First-principles data

We ran phonons alone in r2SCAN, at 300 K on rock-salt ZrAs and found that its electron mean free path λ (300 K) is 2.7 nm.
We ran phonons alone in PBEsol, at 300 K on LiRuP (No. 129) and found that its electron mean free path λ (300 K) is 10.1 nm.
We ran phonons alone in r2SCAN, at 300 K on Tc2Al (No. 139) and found that its electron mean free path λ (300 K) is 9.8 nm.
We ran phonons alone in PBEsol, at 300 K on ScNbB4 (No. 191) and found that its electron mean free path λ (300 K) is 26.0 nm.
When Hf2CN (No. 166) is calculated with phonons alone in PBEsol, at 300 K, the electron mean free path λ (300 K) is 10.5 nm.
When Ba2NiIrI (P-6m2) is calculated with phonons alone in PBEsol, at 300 K, the electron mean free path λ (300 K) is 11.2 nm.
We ran phonons alone in PBEsol, at 300 K on CaRu2As2 (No. 139) and found that its electron mean free path λ (300 K) is 10.1 nm.
We ran phonons alone in PBEsol, at 300 K on MAX-phase Ti2GaN and found that its electron mean free path λ (300 K) is 8.7 nm.
We ran phonons alone in PBEsol, at 300 K on SrLaTe2 (No. 129) and found that its electron mean free path λ (300 K) is 7.0 nm.
When ScTiB4 (P6/mmm) is calculated with phonons alone in PBEsol, at 300 K, the electron mean free path λ (300 K) is 18.4 nm.
When ZrIn3 (I4/mmm) is calculated with phonons alone in PBEsol, at 300 K, the electron mean free path λ (300 K) is 13.8 nm.
When CaNi2B2N (No. 139) is calculated with phonons alone in PBEsol, at 300 K, the electron mean free path λ (300 K) is 4.9 nm.
We ran phonons alone in PBEsol, at 300 K on SrPdH (No. 123) and found that its electron mean free path λ (300 K) is 17.6 nm.
When Ti2ReB2 (No. 127) is calculated with phonons alone in PBEsol, at 300 K, the electron mean free path λ (300 K) is 20.5 nm.
We ran phonons alone in PBEsol, at 300 K on CaZnSn (No. 186) and found that its electron mean free path λ (300 K) is 27.2 nm.
We ran phonons alone in PBEsol, at 300 K on HfMoB2 (Amm2) and found that its electron mean free path λ (300 K) is 23.3 nm.
We ran phonons alone in PBEsol, at 300 K on Ac3InN (No. 221) and found that its electron mean free path λ (300 K) is 6.5 nm.
When OsRhAl2 (No. 225) is calculated with phonons alone in PBEsol, at 300 K, the electron mean free path λ (300 K) is 39.5 nm.
We ran phonons alone in PBEsol, at 300 K on SrPtSi3 (I4mm) and found that its electron mean free path λ (300 K) is 8.6 nm.
We ran phonons alone in PBEsol, at 300 K on CsCl-type ThTe and found that its electron mean free path λ (300 K) is 31.3 nm.
We ran phonons alone in PBEsol, at 300 K on LuInGa2 (P4/mmm) and found that its electron mean free path λ (300 K) is 10.2 nm.
When CaGaN (No. 129) is calculated with phonons alone in PBEsol, at 300 K, the electron mean free path λ (300 K) is 18.2 nm.
When MoGeSi (P4/nmm) is calculated with phonons alone in PBEsol, at 300 K, the electron mean free path λ (300 K) is 29.1 nm.
We ran phonons alone in PBEsol, at 300 K on ThBiPo (P4/nmm) and found that its electron mean free path λ (300 K) is 9.7 nm.
We ran phonons alone in r2SCAN, at 300 K on ZrCuSn2 (No. 129) and found that its electron mean free path λ (300 K) is 5.8 nm.
We ran phonons alone in PBEsol, at 300 K on Na3Ir4Sb4 (No. 217) and found that its electron mean free path λ (300 K) is 5.8 nm.
When LuAl2Si2 (No. 164) is calculated with phonons alone in PBEsol, at 300 K, the electron mean free path λ (300 K) is 14.4 nm.
When La3BeCl3 (No. 221) is calculated with phonons alone in PBEsol, at 300 K, the electron mean free path λ (300 K) is 10.5 nm.
When KBa4Zn2Al3Bi (P-6m2) is calculated with phonons alone in r2SCAN, at 300 K, the electron mean free path λ (300 K) is 19.3 nm.
When CaGa2Al2 (No. 139) is calculated with phonons alone in PBEsol, at 300 K, the electron mean free path λ (300 K) is 8.6 nm.
We ran phonons alone in PBEsol, at 300 K on SrNiH3 (No. 221) and found that its electron mean free path λ (300 K) is 32.5 nm.
We ran phonons alone in PBEsol, at 300 K on Li2BaMg2Si2 (No. 166) and found that its electron mean free path λ (300 K) is 13.5 nm.